Computed values

r²SCAN predicts that monoclinic Ac2MgZrO6 (P21/m, monoclinic) has a unit cell volume of 279.8 Å³ and a number of formula units Z of 2.
MACE-MPA-0 (machine-learned potential) predicts that TiCoPtGa (I-4m2) has a conventional cell volume (8 atoms) of 111.2 Å³ and a volume per atom of 13.91 Å³.
r²SCAN+rVV10 gives tetragonal CsPt4Cd2In5 (P4/nmm, tetragonal) a unit cell volume of 562.6 Å³ and a number of atoms in the cell of 24.
PBEsol+D3(BJ) gives β-trisilicon tetranitride (P63/m, hexagonal) a unit cell volume (Z = 2) of 145.6 Å³.
SevenNet-0 (machine-learned potential) predicts that tetragonal ScTaMnCo (P4mm, tetragonal) has a unit-cell volume (Z = 1) of 57.56 Å³.
PET-MAD-S 1.6 (machine-learned potential) predicts that rhombohedral Sr4N2HCl (R-3m, rhombohedral) has a cell volume V (hexagonal axes) of 516.3 Å³ and a number of atoms in the cell of 24.
MACE-MPA-0+D3(BJ) (machine-learned potential) gives monoclinic Ba2GeO2S2 (P21/m, monoclinic) a unit cell volume of 314.9 Å³ and a number of formula units Z of 2.
r²SCAN predicts that bcc Fe (Im-3m) has a volume of the conventional unit cell (2 atoms) of 23.56 Å³ and a volume per atom of 11.78 Å³.
r²SCAN gives orthorhombic Pd3Au3Sn2 (Pmm2, orthorhombic) a unit cell volume (8 atoms) of 139.3 Å³.
PBEsol gives TiBr2 (P-3m1) (remark: it relaxed far from the starting structure) a cell volume V of 70.92 Å³ and a number of atoms in the cell of 3.
PBEsol predicts that monoclinic Sr6Ru2ZnO12 (C2/m, monoclinic) has a unit cell volume (42 atoms) of 568.0 Å³.
r²SCAN+U gives monoclinic K3VO3 (C2/m, monoclinic) a unit cell volume of 503.7 Å³ and a number of atoms in the cell of 28.
PBEsol predicts that rocksalt zirconium(III) nitride (Fm-3m, cubic) has a cell volume V (8 atoms) of 94.45 Å³.
r²SCAN predicts that NdNbO4 (C2/c) has a unit-cell volume (Z = 4) of 321.8 Å³.
r²SCAN-L predicts that hexagonal NbAgAu (P63/mmc, hexagonal) has a volume of the unit cell of 104.7 Å³, a number of atoms in the cell of 6 and a volume per atom of 17.44 Å³.
r²SCAN predicts that orthorhombic Mg6As (Pmmn, orthorhombic) has a volume of the conventional unit cell (70 atoms) of 1609 Å³ and a volume per atom of 22.98 Å³.